Computed values

crystal & space group & functional & remark & visible light transmittance of a 10 nm metal film (DMFT) [%] & conductivity spectral weight from 0 to 0.5 eV in DMFT, normalised to its band-theory value [%] & solar absorptance αs of the smooth metallic surface (DMFT) [%] & DMFT absorption coefficient at 633 nm [per μm] & DMFT-calculated reflectivity R at λ = 633 nm [%] & Eg (paramagnetic, DMFT optics) [eV] \\
\hline
Bi1 Fe1 O4 & I41md, No. 109 & PBEsol+DMFT at 600 K with no U on the anions & as a metal, which may be false & 68 & 58 & 80 & 12.7 & 20 & 0.0 \\